First-principles data

We ran DFT (r2SCAN) on intermetallic Sc4RhPd2 in Cmmm and found that its density of electronic states at εF is 0.61 per eV per atom. We ran DFT (r2SCAN) on intermetallic YZr8 in I4/mmm and found that its density of electronic states at εF is 1.58 per eV per atom. We ran r2SCAN+rVV10 on magnesium titanium sulfide (MgTi3S6) in P-3m1 and found that its density of electronic states at εF is 0.29 per eV per atom. We ran r2SCAN+rVV10 on CaLa2Te3 in Immm and found that its density of electronic states at εF is 0.50 per eV per atom. We ran DFT (r2SCAN) on Ca3Zn3In in C2/m and found that its density of electronic states at εF is 0.64 per eV per atom. We ran DFT (r2SCAN) on niobium vanadium nitride (NbV4N2) in C2/m and found that its density of electronic states at εF is 0.69 per eV per atom. We ran DFT (r2SCAN) on intermetallic Y3NiPt2Pb3 in P-62m and found that its density of electronic states at εF is 0.42 per eV per atom. When La2AgGa2 in C2/m is calculated with DFT (r2SCAN), the density of electronic states at εF is 0.69 per eV per atom.